DFT results

Sr2ScSbO6 (space group C2/m) | r2SCAN meta-GGA | Fröhlich α (electrons) 2.37 | polaron binding energy for electrons 161 meV | effective mass of the electron polaron 0.97 m_0 | effective longitudinal optical phonon frequency 66 meV
Ag2SnTeS2 (space group Cmc21) | r²SCAN+rVV10 and r²SCAN | Fröhlich α (electrons) 0.211 | polaron binding energy for electrons 4.8 meV | effective mass of the electron polaron 0.097 m_0 | dimensionless Fröhlich hole–phonon coupling constant 0.549 | h⁺ polaron binding energy 12 meV | effective mass of the hole polaron 0.59 m_0
h-BN (space group P63/mmc) | r²SCAN+rVV10 and r²SCAN | Fröhlich α (electrons) 0.564 | polaron binding energy for electrons 98 meV | effective mass of the electron polaron 0.74 m_0 | dimensionless Fröhlich hole–phonon coupling constant 0.857 | h⁺ polaron binding energy 151 meV | effective mass of the hole polaron 2.3 m_0
LaY3V4O16 (space group C222) | r2SCAN meta-GGA | Fröhlich α (electrons) 2.82 | polaron binding energy for electrons 185 meV | effective mass of the electron polaron 2.2 m_0 | dimensionless Fröhlich hole–phonon coupling constant 6.01 | effective longitudinal optical phonon frequency 63 meV
CuSc5Se8 (space group F-43m) | r2SCAN meta-GGA | Fröhlich α (electrons) 0.942 | polaron binding energy for electrons 32 meV | effective mass of the electron polaron 0.77 m_0 | dimensionless Fröhlich hole–phonon coupling constant 1.46 | h⁺ polaron binding energy 50 meV | effective mass of the hole polaron 2.5 m_0
Tl2CrO4 (space group C2/m) | r2SCAN meta-GGA | Fröhlich α (electrons) 7.70 | dimensionless Fröhlich hole–phonon coupling constant 6.36 | effective longitudinal optical phonon frequency 22 meV
ordered Ga0.75Al0.25P (space group P-43m) | r2SCAN meta-GGA | Fröhlich α (electrons) 0.219 | polaron binding energy for electrons 11 meV | dimensionless Fröhlich hole–phonon coupling constant 0.256 | h⁺ polaron binding energy 13 meV | effective mass of the hole polaron 0.52 m_0 | effective longitudinal optical phonon frequency 51 meV
ordered Hf0.5Ti0.5S3 (space group Pm) | r²SCAN+rVV10 and r²SCAN | Fröhlich α (electrons) 0.652 | polaron binding energy for electrons 24 meV | effective mass of the electron polaron 1.1 m_0 | effective longitudinal optical phonon frequency 37 meV